First-principles data

When hole carriers in Sr₄Al₆CrO₁₆ (strontium aluminum chromium oxide) (I4̄m2, tetragonal) is calculated with r2SCAN with spin–orbit coupling, the highest power factor over relaxation time (300 K) is 5.2 ×10¹⁰ W/(m K² s), the highest power factor over relaxation time (600 K) is 11 ×10¹⁰ W/(m K² s) and the highest power factor over relaxation time (900 K) is 13 ×10¹⁰ W/(m K² s).
When hole carriers in BaBiAlS₄ (barium bismuth aluminum sulfide) (P2₁/m, monoclinic) is calculated with HSE06 with spin–orbit coupling, the highest power factor over relaxation time (300 K) is 21 ×10¹⁰ W/(m K² s) and the highest power factor over relaxation time (900 K) is 42 ×10¹⁰ W/(m K² s).
We ran HSE06 with spin–orbit coupling on electron transport in ZnO (zinc oxide) (P3m1, trigonal) and found that its highest power factor over relaxation time (300 K) is 2.0 ×10¹⁰ W/(m K² s), its highest power factor over relaxation time (600 K) is 5.6 ×10¹⁰ W/(m K² s) and its highest power factor over relaxation time (900 K) is 10 ×10¹⁰ W/(m K² s).
When hole carriers in monoclinic Li₂SnO₃ (C2/c, monoclinic) is calculated with r2SCAN with spin–orbit coupling, the highest power factor over relaxation time (300 K) is 36 ×10¹⁰ W/(m K² s).
When hole carriers in Ag₂CO₃ (P2₁/m, monoclinic) is calculated with r2SCAN with spin–orbit coupling (remark: The undoped crystal's own electrons and holes change the coefficient by 10 μV/K or more up to 10¹⁸ per cm³ at 600 K and up to 10¹⁹ at 900 K, and the second set's often at heavier doping and lower temperature too. Those values hang on the gap, and on giving electrons and holes the same relaxation time. r2SCAN usually makes a gap too narrow. HSE06 gives these bands a gap of 1.87 eV), the highest power factor over relaxation time (300 K) is 19 ×10¹⁰ W/(m K² s), the highest power factor over relaxation time (600 K) is 40 ×10¹⁰ W/(m K² s) and the highest power factor over relaxation time (900 K) is 58 ×10¹⁰ W/(m K² s).
We ran r2SCAN with spin–orbit coupling on hole carriers in In₂Si₂O₇ (C2/m, monoclinic) (remark: The holes are so heavy that they may hop rather than move in bands, which the calculation assumes) and found that its highest power factor over relaxation time (300 K) is 25 ×10¹⁰ W/(m K² s), its highest power factor over relaxation time (600 K) is 31 ×10¹⁰ W/(m K² s) and its highest power factor over relaxation time (900 K) is 32 ×10¹⁰ W/(m K² s).
When hole carriers in Rb₂AgPS₄ (P1̄, triclinic) is calculated with r2SCAN with spin–orbit coupling, the highest power factor over relaxation time (300 K) is 11 ×10¹⁰ W/(m K² s), the highest power factor over relaxation time (600 K) is 13 ×10¹⁰ W/(m K² s) and the highest power factor over relaxation time (900 K) is 14 ×10¹⁰ W/(m K² s).
When electron transport in AgAlSiSe₄ (I4̄, tetragonal) is calculated with HSE06 with spin–orbit coupling, the highest power factor over relaxation time (300 K) is 7.7 ×10¹⁰ W/(m K² s), the highest power factor over relaxation time (600 K) is 26 ×10¹⁰ W/(m K² s) and the highest power factor over relaxation time (900 K) is 46 ×10¹⁰ W/(m K² s).
We ran r2SCAN with spin–orbit coupling on hole carriers in CsAuTe (cesium gold telluride) (Pmma, orthorhombic) and found that its highest power factor over relaxation time (300 K) is 5.0 ×10¹⁰ W/(m K² s), its highest power factor over relaxation time (600 K) is 12 ×10¹⁰ W/(m K² s) and its highest power factor over relaxation time (900 K) is 20 ×10¹⁰ W/(m K² s).
When hole carriers in NH₄In(HPO₃)₂ (P6₃mc, hexagonal) is calculated with r2SCAN with spin–orbit coupling, the highest power factor over relaxation time (300 K) is 8.2 ×10¹⁰ W/(m K² s), the highest power factor over relaxation time (600 K) is 14 ×10¹⁰ W/(m K² s) and the highest power factor over relaxation time (900 K) is 16 ×10¹⁰ W/(m K² s).
We ran HSE06 with spin–orbit coupling on hole carriers in RbSn₂Cl₅ (rubidium tin chloride) (I4/mcm, tetragonal) and found that its highest power factor over relaxation time (300 K) is 14 ×10¹⁰ W/(m K² s), its highest power factor over relaxation time (600 K) is 18 ×10¹⁰ W/(m K² s) and its highest power factor over relaxation time (900 K) is 18 ×10¹⁰ W/(m K² s).
We ran r2SCAN with spin–orbit coupling on hole carriers in wurtsalt ZnZrN₂ and found that its highest power factor over relaxation time (300 K) is 9.0 ×10¹⁰ W/(m K² s), its highest power factor over relaxation time (600 K) is 34 ×10¹⁰ W/(m K² s) and its highest power factor over relaxation time (900 K) is 72 ×10¹⁰ W/(m K² s).
We ran r2SCAN with spin–orbit coupling on hole carriers in BaZnS₂ (barium zinc sulfide) (Pnma, orthorhombic) and found that its highest power factor over relaxation time (300 K) is 8.4 ×10¹⁰ W/(m K² s), its highest power factor over relaxation time (600 K) is 21 ×10¹⁰ W/(m K² s) and its highest power factor over relaxation time (900 K) is 33 ×10¹⁰ W/(m K² s).
When hole carriers in Ca₂(BO₃)Cl (P2₁/c, monoclinic) is calculated with HSE06 with spin–orbit coupling (remark: The holes are so heavy that they may hop rather than move in bands, which the calculation assumes), the highest power factor over relaxation time (300 K) is 9.4 ×10¹⁰ W/(m K² s), the highest power factor over relaxation time (600 K) is 12 ×10¹⁰ W/(m K² s) and the highest power factor over relaxation time (900 K) is 12 ×10¹⁰ W/(m K² s).
We ran HSE06 with spin–orbit coupling on electrons in Ba3Si2P4 (C2/c) and found that its highest power factor over relaxation time (with a coefficient of at least 100 microvolt per K, 300 K) is 4.5 ×10¹⁰ W/(m K² s).
We ran HSE06 with spin–orbit coupling on electrons in AgAl5Te8 (P-42m) and found that its highest power factor over relaxation time (300 K) is 13 ×10¹⁰ W/(m K² s), its highest power factor over relaxation time (600 K) is 41 ×10¹⁰ W/(m K² s) and its highest power factor over relaxation time (900 K) is 74 ×10¹⁰ W/(m K² s).
We ran HSE06 with spin–orbit coupling on hole carriers in byströmite (MgSb₂O₆) and found that its highest power factor over relaxation time (300 K) is 4.8 ×10¹⁰ W/(m K² s), its highest power factor over relaxation time (600 K) is 12 ×10¹⁰ W/(m K² s) and its highest power factor over relaxation time (900 K) is 21 ×10¹⁰ W/(m K² s).
When hole carriers in ZnInGaSe₃S (P1, triclinic) is calculated with HSE06 with spin–orbit coupling, the highest power factor over relaxation time (with a coefficient of at least 100 microvolt per K, 300 K) is 10 ×10¹⁰ W/(m K² s).
When holes in Ba4AsPO (Cmcm) is calculated with r2SCAN with spin–orbit coupling (remark: The undoped crystal's own electrons and holes change the coefficient by 10 μV/K or more up to 10¹⁸ per cm³ at 900 K, and the second set's often at heavier doping and lower temperature too. Those values hang on the gap, and on giving electrons and holes the same relaxation time. r2SCAN usually makes a gap too narrow. HSE06 gives these bands a gap of 1.19 eV), the highest power factor over relaxation time (with a coefficient of at least 100 microvolt per K, 300 K) is 12 ×10¹⁰ W/(m K² s).
We ran HSE06 with spin–orbit coupling on hole carriers in Ba₃YB₉O₁₈ (P6₃/m, hexagonal) (remark: The holes are so heavy that they may hop rather than move in bands, which the calculation assumes) and found that its highest power factor over relaxation time (300 K) is 7.3 ×10¹⁰ W/(m K² s), its highest power factor over relaxation time (600 K) is 8.8 ×10¹⁰ W/(m K² s) and its highest power factor over relaxation time (900 K) is 9.3 ×10¹⁰ W/(m K² s).
We ran r2SCAN with spin–orbit coupling on electron transport in α-BeH₂ (Ibam, orthorhombic) and found that its highest power factor over relaxation time (with a coefficient of at least 100 microvolt per K, 300 K) is 5.4 ×10¹⁰ W/(m K² s) and its highest power factor over relaxation time (with a coefficient of at least 100 microvolt per K, 600 K) is 20 ×10¹⁰ W/(m K² s).
We ran HSE06 with spin–orbit coupling on electron transport in Sr₄ZnRe₂O₁₂ (strontium zinc rhenium oxide) (R3̄m, rhombohedral) and found that its highest power factor over relaxation time (300 K) is 24 ×10¹⁰ W/(m K² s), its highest power factor over relaxation time (600 K) is 29 ×10¹⁰ W/(m K² s) and its highest power factor over relaxation time (900 K) is 29 ×10¹⁰ W/(m K² s).
We ran r2SCAN with spin–orbit coupling on hole carriers in Sr(PF₆)F (P1̄, triclinic) and found that its highest power factor over relaxation time (300 K) is 11 ×10¹⁰ W/(m K² s), its highest power factor over relaxation time (600 K) is 12 ×10¹⁰ W/(m K² s) and its highest power factor over relaxation time (900 K) is 13 ×10¹⁰ W/(m K² s).
When holes in monoclinic RbTaO3 (C2/m) is calculated with HSE06 with spin–orbit coupling (remark: The holes are so heavy that they may hop rather than move in bands, which the calculation assumes), the highest power factor over relaxation time (300 K) is 4.3 ×10¹⁰ W/(m K² s), the highest power factor over relaxation time (600 K) is 4.5 ×10¹⁰ W/(m K² s) and the highest power factor over relaxation time (900 K) is 5.8 ×10¹⁰ W/(m K² s).
We ran r2SCAN with spin–orbit coupling on electron transport in CaCrO₄ (calcium chromium oxide) (Cmcm, orthorhombic) and found that its highest power factor over relaxation time (300 K) is 17 ×10¹⁰ W/(m K² s), its highest power factor over relaxation time (600 K) is 21 ×10¹⁰ W/(m K² s) and its highest power factor over relaxation time (900 K) is 19 ×10¹⁰ W/(m K² s).
We ran r2SCAN with spin–orbit coupling on hole carriers in Ba₂NBr (R3̄m, rhombohedral) (remark: The undoped crystal's own electrons and holes change the coefficient by 10 μV/K or more up to 10¹⁸ per cm³ at 900 K, and the second set's often at heavier doping and lower temperature too. Those values hang on the gap, and on giving electrons and holes the same relaxation time. r2SCAN usually makes a gap too narrow. HSE06 gives these bands a gap of 1.90 eV) and found that its highest power factor over relaxation time (300 K) is 19 ×10¹⁰ W/(m K² s), its highest power factor over relaxation time (600 K) is 30 ×10¹⁰ W/(m K² s) and its highest power factor over relaxation time (900 K) is 35 ×10¹⁰ W/(m K² s).
When hole carriers in Ge₃AsP₂ (C2/m, monoclinic) is calculated with HSE06 with spin–orbit coupling, the highest power factor over relaxation time (300 K) is 6.8 ×10¹⁰ W/(m K² s), the highest power factor over relaxation time (600 K) is 15 ×10¹⁰ W/(m K² s) and the highest power factor over relaxation time (900 K) is 22 ×10¹⁰ W/(m K² s).
When electron transport in RhAsTe (P2₁3, cubic) is calculated with HSE06 with spin–orbit coupling, the highest power factor over relaxation time (300 K) is 23 ×10¹⁰ W/(m K² s), the highest power factor over relaxation time (600 K) is 66 ×10¹⁰ W/(m K² s) and the highest power factor over relaxation time (900 K) is 110 ×10¹⁰ W/(m K² s).
We ran r2SCAN with spin–orbit coupling on electron transport in TlPt₂S₃ (thallium platinum sulfide) (P3̄m1, trigonal) (remark: The undoped crystal's own electrons and holes change the coefficient by 10 μV/K or more up to 10¹⁸ per cm³ at 900 K, and the second set's often at heavier doping and lower temperature too. Those values hang on the gap, and on giving electrons and holes the same relaxation time. r2SCAN usually makes a gap too narrow. HSE06 gives these bands a gap of 1.51 eV) and found that its highest power factor over relaxation time (300 K) is 30 ×10¹⁰ W/(m K² s), its highest power factor over relaxation time (600 K) is 57 ×10¹⁰ W/(m K² s) and its highest power factor over relaxation time (900 K) is 69 ×10¹⁰ W/(m K² s).
When electron transport in chalcopyrite CdGeAs₂ is calculated with r2SCAN with spin–orbit coupling (remark: The undoped crystal's own electrons and holes change the coefficient by 10 μV/K or more up to 10¹⁸ per cm³ at 600 K and up to 10¹⁸ at 900 K, and the second set's often at heavier doping and lower temperature too. Those values hang on the gap, and on giving electrons and holes the same relaxation time. r2SCAN usually makes a gap too narrow. HSE06 gives these bands a gap of 0.52 eV), the highest power factor over relaxation time (300 K) is 0.52 ×10¹⁰ W/(m K² s), the highest power factor over relaxation time (600 K) is 1.6 ×10¹⁰ W/(m K² s) and the highest power factor over relaxation time (900 K) is 5.1 ×10¹⁰ W/(m K² s).
When electrons in Pb7SnTe8 (Fm-3m) is calculated with r2SCAN with spin–orbit coupling (remark: The undoped crystal's own electrons and holes change the coefficient by 10 μV/K or more up to 10¹⁸ per cm³ at 300 K, up to 10¹⁹ at 600 K and up to 10¹⁹ at 900 K, and the second set's often at heavier doping and lower temperature too. Those values hang on the overlap, and on giving electrons and holes the same relaxation time. r2SCAN can close a real gap. HSE06 gives these bands no gap), the highest power factor over relaxation time (with a coefficient of at least 100 microvolt per K, 300 K) is 3.7 ×10¹⁰ W/(m K² s), the highest power factor over relaxation time (with a coefficient of at least 100 microvolt per K, 600 K) is 13 ×10¹⁰ W/(m K² s) and the highest power factor over relaxation time (with a coefficient of at least 100 microvolt per K, 900 K) is 47 ×10¹⁰ W/(m K² s).
When hole carriers in SrSn₃Te₄ (strontium tin telluride) (P4/mmm, tetragonal) is calculated with r2SCAN with spin–orbit coupling (remark: The undoped crystal's own electrons and holes change the coefficient by 10 μV/K or more up to 10¹⁸ per cm³ at 600 K and up to 10¹⁹ at 900 K, and the second set's often at heavier doping and lower temperature too. Those values hang on the gap, and on giving electrons and holes the same relaxation time. r2SCAN usually makes a gap too narrow. HSE06 gives these bands a gap of 0.29 eV), the highest power factor over relaxation time (300 K) is 14 ×10¹⁰ W/(m K² s), the highest power factor over relaxation time (600 K) is 30 ×10¹⁰ W/(m K² s) and the highest power factor over relaxation time (900 K) is 50 ×10¹⁰ W/(m K² s).